1. ZrTi2VC4 (zirconium titanium vanadium carbide) (space group C2/m), -3.6% biaxial strain in the (001) plane: r2SCAN meta-GGA first-shell C bond distance (max.) 2.322 Å, lattice strain perpendicular to the (001) planes 2.210 %